Crystal & Space group & Method & Result \\
\hline
RbIF6 & R-3 & r2SCAN shifted to the HSE06 gap + SOC & zero-frequency electronic refractive index 1.66; ion-clamped dielectric constant 2.77; index of refraction n for 589 nm light 1.70; double refraction at long wavelengths 0.018; optical anisotropy Δn (589 nm) 0.014; Abbe number 24 \\
La3SnO6 & R-3 & r2SCAN shifted to the HSE06 gap & zero-frequency electronic refractive index 2.04; ion-clamped dielectric constant 4.18; index of refraction n for 589 nm light 2.11; double refraction at long wavelengths 0.011; optical anisotropy Δn (589 nm) 0.003; Abbe number 20 \\
C2H8Li2N8O8 & C2/c & r2SCAN+rVV10 shifted to the HSE06 gap & zero-frequency electronic refractive index 1.87; ion-clamped dielectric constant 3.51; index of refraction n for 589 nm light 2.03; double refraction at long wavelengths 0.747; optical anisotropy Δn (589 nm) 0.983; photon energy at which the direct absorption coefficient reaches 1 μm⁻¹ 2.47 eV \\
Rb3Sc2CrTe6 & C2/m & r2SCAN+rVV10 shifted to the HSE06 gap & zero-frequency electronic refractive index 2.79; ion-clamped dielectric constant 7.76; index of refraction n for 589 nm light 3.32; double refraction at long wavelengths 0.336; optical anisotropy Δn (589 nm) 0.604; photon energy at which the direct absorption coefficient reaches 1 μm⁻¹ 1.34 eV \\
Ag2MnF5 & C2/c & r2SCAN+U shifted to the HSE06 gap & zero-frequency electronic refractive index 1.70; ion-clamped dielectric constant 2.88; index of refraction n for 589 nm light 1.73; double refraction at long wavelengths 0.109; optical anisotropy Δn (589 nm) 0.118; Abbe number 24 \\
C10H10Cl2N2 & C2/c & r2SCAN+rVV10 shifted to the HSE06 gap & zero-frequency electronic refractive index 1.87; ion-clamped dielectric constant 3.49; index of refraction n for 589 nm light 1.95; double refraction at long wavelengths 0.394; optical anisotropy Δn (589 nm) 0.446; Abbe number 10 \\
Cs2Na(NH2)3 & P42/m & r2SCAN shifted to the HSE06 gap & zero-frequency electronic refractive index 1.60; ion-clamped dielectric constant 2.54; index of refraction n for 589 nm light 1.63; double refraction at long wavelengths 0.012; optical anisotropy Δn (589 nm) 0.014; Abbe number 23 \\
Cs2BaCeO4 & P2/m & r2SCAN shifted to the HSE06 gap & zero-frequency electronic refractive index 1.93; ion-clamped dielectric constant 3.71; index of refraction n for 589 nm light 1.98; double refraction at long wavelengths 0.121; optical anisotropy Δn (589 nm) 0.135; Abbe number 25 \\